First-principles data

Within r²SCAN, ZrNi4Ir intermetallic [F-43m] is found to have a Ni-site μ_spin magnitude (incl. SOC) of 0.41 μ_B, an Ir-site μ_spin magnitude (incl. SOC) of 0.28 μ_B and a net spin magnetic moment including spin–orbit interaction of 1.50 μB per formula unit.
Within r²SCAN, LaEu2Pt3Pb3 intermetallic [Amm2] is found to have a Eu-site μ_spin magnitude (incl. SOC) of 6.73 μ_B.
Within r²SCAN+rVV10, FeVTe2 (iron vanadium telluride) [P2_1/c] is found to have a Fe-site μ_spin magnitude (incl. SOC) of 2.89 μ_B and a V-site μ_spin magnitude (incl. SOC) of 2.04 μ_B.
Within r²SCAN+U+rVV10, V3TeCl7 [P3m1] is found to have a V-site μ_spin magnitude (incl. SOC) of 1.82 μ_B.
Within r²SCAN+U+rVV10, NaIn2TiI6 (sodium indium titanium iodide) [P1] is found to have a Ti-site μ_spin magnitude (incl. SOC) of 0.97 μ_B and a net spin magnetic moment including spin–orbit interaction of 1.01 μB per formula unit.
Within r²SCAN, BaPuAu2Sn2 intermetallic [P-3m1] is found to have a Pu-site μ_spin magnitude (incl. SOC) of 4.86 μ_B.
Within r²SCAN+U, Cs2RbNpCl6 (cesium rubidium neptunium chloride) [P2_1/c] is found to have a Np-site μ_spin magnitude (incl. SOC) of 3.58 μ_B and a net spin magnetic moment including spin–orbit interaction of 3.88 μB per formula unit.
Within r²SCAN, Hf4Cr4Si7 (hafnium chromium silicide) [I4/mmm] is found to have a Cr-site μ_spin magnitude (incl. SOC) of 1.83 μ_B.
Within r²SCAN, EuBiO2F [P21/m] is found to have a Eu-site μ_spin magnitude (incl. SOC) of 6.41 μ_B and a net spin magnetic moment including spin–orbit interaction of 6.62 μB per formula unit.
HgH2F5 [P1] was studied in r²SCAN+rVV10, where its Hg-site μ_spin magnitude (incl. SOC) equals 0.31 μ_B.
Within r²SCAN, Sr2MgPtO6 [Fm-3m] is found to have a Pt-site μ_spin magnitude (incl. SOC) of 0.33 μ_B.
Within r²SCAN+rVV10, RbPuCl6 (rubidium plutonium chloride) [P-31c] is found to have a Pu-site μ_spin magnitude (incl. SOC) of 2.94 μ_B.
Within r²SCAN, TiCoPdSn intermetallic [I-4m2] is found to have a Ti-site μ_spin magnitude (incl. SOC) of 0.23 μ_B, a Co-site μ_spin magnitude (incl. SOC) of 1.53 μ_B and a net spin magnetic moment including spin–orbit interaction of 1.22 μB per formula unit.
Within r²SCAN, AgPtAsO6 [P-31c] is found to have an Ag-site μ_spin magnitude (incl. SOC) of 0.41 μ_B.
Within r²SCAN+U, Na2NiPuO6 (sodium nickel plutonium oxide) [P2_1/c] is found to have a Ni-site μ_spin magnitude (incl. SOC) of 1.08 μ_B, a Pu-site μ_spin magnitude (incl. SOC) of 1.13 μ_B and a net spin magnetic moment including spin–orbit interaction of 1.98 μB per formula unit.
Sr2CuO2I2 [I4/mmm] was studied in r²SCAN+rVV10, where its Cu-site μ_spin magnitude (incl. SOC) equals 0.50 μ_B.